## Li3N(10-10) [P6/mmm] deposited on ZrO2(100) [P42/nmc]
r2SCAN+rVV10 results
W_sep: 1.75 J m-2
minimum interfacial distance: 1.74 Å
potential step due to the interface dipole: -1.56 eV

## MgGa2I8 (C2/m)
r2SCAN+rVV10 results
specific heat at constant volume at 298 K: 0.226 J/g·K

## CaLiGe2 (Pnma)
r2SCAN results
real part of the dielectric function at 633 nm: 8.4
ε2 at 633 nm: 8.0

## YZr2N3 (P-3m1)
r2SCAN results
incompressibility: 231 GPa

## amorphous SiO2, P on O's site
HSE06 results
remark: this method failed its lab check; a learned potential made the glass; HSE06 spreads holes too much in silica
standard deviation of the thermodynamic transition level ε(+1/0) with respect to the VBM, over sites: 0.42 eV
standard deviation of the thermodynamic transition level ε(0/-1) with respect to the VBM, over sites: 0.11 eV

## HfLa2O5 (C2/c)
r2SCAN results
rigidity modulus: 63.4 GPa
elastic modulus (E): 166 GPa
ν: 0.31
crystal density: 7.31 g/cc
bulk modulus B: 145 GPa
universal anisotropy: 0.60

## ordered W0.5Mo0.5S1.5Se0.5 (P-3m1), I incorporated on the Se sublattice, 1/6 substitution
r2SCAN+D3(BJ) results
remark: doubtful: the moment doesn't fit the electron count, so bands are partly filled on this k-mesh
theoretical E_gap (HOMO-LUMO): 0.000 eV

## Sc5N4 (R-3m)
r2SCAN results
V/N: 12.9 Å^3/atom

## tetragonal rubidium hexabromotellurate (I4/m), negative charge carriers (e⁻)
r2SCAN + SOC results
largest ratio of power factor to scattering time at 300 K: 12 ×10¹⁰ W/(m K² s)
largest ratio of power factor to scattering time at 600 K: 26 ×10¹⁰ W/(m K² s)
largest ratio of power factor to scattering time at 900 K: 32 ×10¹⁰ W/(m K² s)

## UInI6 (C2/m)
r2SCAN+rVV10 results
net magnetization: 0.37 Bohr magnetons per atom

## BiAgMg3 (P21/m)
r2SCAN results
average Bader charge of Mg: 1.42 e
average Bader charge of Ag: -1.94 e
average Bader charge of Bi: -2.33 e

## gamma-tristrontium tungstate, Na incorporated on the Sr sublattice
the study of a defect (r2SCAN, against HSE06's band edges) results
dopant E_form (mid-gap Fermi level): -0.05 eV

## lanthanum silver oxysulfide (LaAgOS) (P4/nmm)
r2SCAN results
oxygen electric field gradient (Vzz): 0.48 ×10²¹ V/m²
quadrupole asymmetry parameter for oxygen: 0.00
magnitude of the O quadrupole coupling constant: 0.296 MHz
highest NQR transition frequency for O: 0.089 MHz
sulfur electric field gradient (Vzz): 3.35 ×10²¹ V/m²
quadrupole asymmetry parameter for sulfur: 0.00

## Pt2RhSr6 (P-31m)
r2SCAN results
incompressibility: 31 GPa

## SrNi2(PO4)2 (P-1)
r2SCAN+U results
VB1–VB2 splitting in the spin channel of the VBM: 0.06 eV

## Cs2K2RuO4 (C2/m)
r2SCAN results
hole effective mass along a: 10 m0
hole effective mass along the b axis: 20 m0

## (001)-oriented Nb2TaGe6 surface (C222), 6.7 Å thick film
MACE-MPA-0 (machine-learned potential) results
specific surface energy: 1.43 J m-2

## ordered HgS0.25Te0.75 (P-43m), (001) biaxial strain, ε = +0.75%
WC results
theoretical band gap: 0.00 eV

## Zn2RhZr3 (P4/mmm)
r2SCAN results
L* (CIELAB colour): 81
CIELAB a*: 0.00
b* value: 12
C*ab: 12

## NiCdK2F6 (Fm-3m)
r2SCAN+U results
potassium 3p occupation number per atom: 6.0
occupied K 3p band centre relative to the VBM: -11.46 eV
cadmium 4d occupation number per atom: 9.9
occupied Cd 4d band centre relative to the VBM: -5.95 eV
nickel 3d occupation number per atom: 8.1
occupied Ni 3d band centre relative to the VBM: -1.75 eV

## SrSi2O5 (Cmce)
r2SCAN results
dν/dP of the highest-wavenumber mode: 3.6 cm-1/GPa
Grüneisen constant of the highest-frequency vibration: 0.41
minimum mode Grüneisen parameter for frequencies at or above 50 cm-1: 0.25
volumetric elastic modulus: 128 GPa

## W (Im-3m)
SCAN results
polycrystalline shear modulus G: 157 GPa
isotropic Young's modulus: 407 GPa
isotropic Poisson ratio ν: 0.294
single-crystal elastic constant C11: 570 GPa
single-crystal elastic constant C12: 210 GPa
single-crystal elastic constant C13: 210 GPa
experimental value: shear modulus = 153 GPa (bcc), Young's modulus = 411 GPa (fiber), Poisson's ratio = 0.29 (soft), C11 = 517 GPa (single crystal, 298 K), C12 = 205 GPa (single crystal, 293 K)

## Zr2TiNi3PdAs4 (Pm)
r2SCAN results
V/N: 16.2 Å^3/atom

## Sc2Sr2O5 (C2/m), Cu incorporated on the Sc sublattice
the study of a defect (r2SCAN, against HSE06's band edges) results
defect formation energy at mid-gap under the most favorable growth conditions: 0.05 eV